Calculated properties

- Pa-3 PtP2(110) on I-42d CuGaS2(101): r2SCAN+rVV10 work of separation 1.24 J/m^2, shortest nearest-neighbour distance across the interface 2.23 angstrom, interface dipole potential 0.0829 eV
- Nb (110) [Im-3m]/RbMnF3 (110) [Pm-3m]: r2SCAN+rVV10 (remark: this method failed a lab check: work of separation) work of separation 1.03 J/m^2
- La2O3 (110) [Ia-3]/InGaAs2 (100) [P-4m2] [zincblende (110)], coincidence cell 2: r2SCAN+rVV10 work of separation 1.34 J/m^2, shortest nearest-neighbour distance across the interface 1.88 angstrom, interface dipole potential -2.77 eV
- lithiophosphate-type Li3PO4 (110) covered by CuAu (101): r2SCAN+rVV10 (remark: this method failed a lab check: a work of adhesion's change between two substrates) work of separation 0.56 J/m^2, adhesion work (no more than twice the surface energy of the metal) 0.56 J/m^2, wetting angle 127 degrees
- B-terminated CuAl2-type Ta2B (001) covered by K (110): r2SCAN+rVV10 work of separation 1.31 J/m^2, adhesion work (no more than twice the surface energy of the metal) 0.26 J/m^2, wetting angle 0 degrees, metal–substrate distance 2.49 angstrom
- LiCl (100) [Fm-3m]/CaGeN2 (001) [I-42d], coincidence cell 2: r2SCAN+rVV10 work of separation 0.778 J/m^2, shortest nearest-neighbour distance across the interface 1.95 angstrom, interface dipole potential 0.298 eV
- Ni3Si (110) [Pm-3m]/Mn5Ge3 (10-10) [P63/mcm]: r2SCAN+rVV10 work of separation 3.78 J/m^2, shortest nearest-neighbour distance across the interface 2.31 angstrom, interfacial contact potential -0.60 eV
- MgAl2Se4 (0001) [R-3m]/YF3 (101) [Pnma]: r2SCAN+rVV10 work of separation 0.28 J/m^2, shortest nearest-neighbour distance across the interface 2.92 angstrom, interface dipole potential -0.38 eV
- TiSi2 (010) [Cmcm]/InN (10-10) [P63mc]: r2SCAN+rVV10 (remark: this method failed a lab check: work of separation) work of separation 2.68 J/m^2
- NiSb2 (010) [Pnnm]/PtSi (011) [Pnma]: r2SCAN+rVV10 work of separation 1.47 J/m^2, shortest nearest-neighbour distance across the interface 2.22 angstrom, interfacial contact potential -0.226 eV
- BaSb2O6 (10-12) [P-31m]/Ge2ON2 (110) [Cmc21]: r2SCAN+rVV10 work of separation 1.95 J/m^2, shortest nearest-neighbour distance across the interface 1.77 angstrom, interface dipole potential 0.28 eV
- Ti5Se4 (110) [I4/m]/In (110) [I4/mmm]: r2SCAN+rVV10 work of separation 1.01 J/m^2, shortest nearest-neighbour distance across the interface 2.99 angstrom, interfacial contact potential -0.57 eV